We ran r2SCAN+U on orthorhombic Cu2ZnO3 (#59) and found that its E_hull is 52 meV per atom and its mass per unit volume is 6.54 g/cc. We ran TASK on monoclinic C4H4N8 (#14) (at 2 GPa) and found that its conduction-band effective mass is 1.51 mₑ. When a phosphorus–vacancy defect pair (PTe–VZn) in zinc blende ZnTe is calculated with r²SCAN (remark: P_Te–v_Zn can rearrange into a lower defect), the lowest energy found relative to the nearest-neighbour configuration for defects 5.07 Å apart in charge state -3 is -0.80 eV. We ran r2SCAN+rVV10 on SrZrN2(10-14) [R-3m] with an InOF(011) [Fddd] overlayer and found that its work of separation is 1.57 J/m^2, its shortest nearest-neighbour distance across the interface is 2.17 Å and its interface dipole is 1.68 eV. We ran PBEsol+D3(BJ) on tetragonal HgZnPb2As4 (#82) and found that its calculated VBM–CBM gap is 0.00 eV. We ran HSE06+BSE on RbZnSbI6 (P312) and found that its binding energy of the lowest zero-momentum exciton is 0.659 eV and its lowest optically allowed excitonic transition energy is 2.408 eV. We ran r²SCAN on cubic LaIn3 (#221) and found that its volume-normalised absorption cross-section of a small spherical particle in water over 400–700 nm is 17 μm²/μm³ and its volume-normalised absorption cross-section of a small spherical particle in water over 700–1350 nm is 3.3 μm²/μm³. We ran r²SCAN on Sr2ScPd3As4 (P-4m2) and found that its modulus of elasticity in shear is 28.7 GPa, its Young's modulus of elasticity is 77.3 GPa, its lateral contraction ratio ν is 0.35, its mass per unit volume is 6.67 g/cc, its incompressibility K is 84.9 GPa and its elastic anisotropy index Aᵁ is 0.19.